Calculated properties

Formula; Symmetry; Case; Theory; Remark; Result
(10-10)-oriented SmIr3B2 surface; P6/mmm, No. 191; SmIr-terminated, with B beneath and, on the other side, B-terminated, with 2 Ir beneath; r2SCAN; -; "mean surface energy 2.33 J/m²; mean tensile surface stress averaged over directions 1.6 N/m"
NbZnI4; C2/m; on the lattice of NbCdI4; r2SCAN+D3(BJ); -; density of states within about 0.2 eV of the Fermi level 0.753 states/eV per atom
CuGa2Al; P2_1/m, No. 11; -; r2SCAN; -; calculated band gap 0.00 eV
LiCuInF6; P4_2nm, No. 102; -; r2SCAN+U; -; "electrons per atom (filled shells, Cu 3d) 9.1; band centre from the valence band top (filled shells, Cu 3d) -2.90 eV; electrons per atom (filled shells, In 5s) 0.4; band centre from the valence band top (filled shells, In 5s) -5.43 eV; electrons per atom (filled shells, In 5p) 0.5; band centre from the valence band top (filled shells, In 5p) -3.84 eV"
Zr3SnO8; I-42m, No. 121; -; r2SCAN; -; distance to the next valence band 0.00 eV
Ti2MoPt; P4/mmm, No. 123; -; r2SCAN; -; "field gradient Vzz (Ti) 1.93 ×10²¹ V/m²; field gradient's asymmetry (Ti) 0.36; quadrupole coupling size (Ti) 11.5 MHz; highest NQR line (Ti) 2.44 MHz; field gradient Vzz (Mo) -7.15 ×10²¹ V/m²; field gradient's asymmetry (Mo) 0.00"
La2Au6Ga3; R-3c; -; r2SCAN; -; "electrons per atom (filled shells, La 5d) 2.1; band centre from the Fermi level (filled shells, La 5d) -2.79 eV; electrons per atom (filled shells, La 4f) 0.2; band centre from the Fermi level (filled shells, La 4f) -2.41 eV; electrons per atom (filled shells, Au 5d) 9.6; band centre from the Fermi level (filled shells, Au 5d) -4.98 eV"
Na2MgSi5O12 clinopyroxene; -; Al atom occupying a Si lattice site, Wyckoff 2f, x = 0.5, y = 0.85, z = 0.25; r2SCAN with HSE06 band edges; further charges may be stable; emission width at 300 K (electron capture at charge 0) 0.94 eV
MoSiB4; Immm, No. 71; -; HSE06; -; energy of formation 0.12 eV per atom
P-6m2 MoP(10-11) on I-42m Cu2HgSiTe4(110); -; -; r2SCAN+rVV10; this method failed a lab check: work of separation; work of separation 1.72 J/m²
Pbcn W2C(010)/P4_12_12 TeO2(100) junction; -; -; r2SCAN+rVV10; -; "shortest distance across 1.87 Å; interface dipole 0.356 eV"
LaCo2Al5; Immm, No. 71; -; r2SCAN; -; "elastic constant (C11) 177 GPa; elastic constant (C12) 70.1 GPa; elastic constant (C13) 43.9 GPa; elastic constant (C22) 199 GPa; elastic constant (C23) 79.2 GPa; elastic constant (C33) 135 GPa"
Mg5Pd2In5; C2/m; -; r2SCAN; -; "absorption of a small sphere in water (400 to 700 nm) 12 μm²/μm³; absorption of a small sphere in water (700 to 1350 nm) 2.6 μm²/μm³"
(111)-oriented BaLaRh4 surface; F-43m, No. 216; terminated by a half layer of Rh, with Ba beneath; r2SCAN; -; work function 2.05 eV
TaMoB3; Cmcm, No. 63; -; r2SCAN; -; "states at the Fermi level per eV per atom of its element (Ta 5d) 0.36; states at the Fermi level per eV per atom of its element (Mo 4d) 0.79; states at the Fermi level per eV per atom of its element (B 2p) 0.067"
P6_3/mmc Tb(0001)/Pmmn CrSBr(001) junction; -; -; r2SCAN+rVV10; this method failed a lab check: work of separation; work of separation 1.74 J/m²
zinc azide; P2_1/c, No. 14; neutral Zn vacancy, Zn-rich limit; r2SCAN+rVV10; -; change of net moment 0.0 μB
In4Al3P6Sb; Cm, No. 8; -; HSE06; -; calculated band gap 1.80 eV
MgHg2Te3; Cc, No. 9; 300 K; r2SCAN+rVV10; -; "frequency below which heat is carried (50%) 14 cm-1; frequency below which heat is carried (90%) 65 cm-1"
Ba3Ti3O6(BO3)2; P-62m, No. 189; positive charge carriers (holes); HSE06 + SOC; The holes are so heavy that they may hop rather than move in bands, which the calculation assumes; "highest power factor over relaxation time (300 K) 15 ×10¹⁰ W/(m K² s); highest power factor over relaxation time (600 K) 26 ×10¹⁰ W/(m K² s); highest power factor over relaxation time (900 K) 32 ×10¹⁰ W/(m K² s)"
LaYCu2Si2; P-3m1, No. 164; -; r2SCAN; -; "elastic constant (C11) 192 GPa; elastic constant (C12) 45.7 GPa; elastic constant (C13) 68.1 GPa; elastic constant (C33) 112 GPa; elastic constant (C44) 60.0 GPa; elastic constant (C14) 6.4 GPa"
BiCmBr6; C2, No. 5; -; r2SCAN+rVV10; -; "electron density of states mass 19 m_e; effective density of conduction states at 300 K 2e+21 per cm³; distance to the next conduction band of its spin 0.00 eV; distance to the conduction bottom of the other spin 0.49 eV; hole mass 2.5 m_e; hole mass within layers 2.4 m_e"
Fe6GaIn; P4/mmm, No. 123; -; SevenNet-0 (machine-learned potential); -; lowest optical phonon at the zone centre (negative if imaginary) 33.17 cm⁻¹
P2_12_12_1 GeF2(011)/F-43m CdTe(110) junction; -; -; r2SCAN+rVV10; -; "work of separation 0.212 J/m²; shortest distance across 2.45 Å; interface dipole -0.165 eV"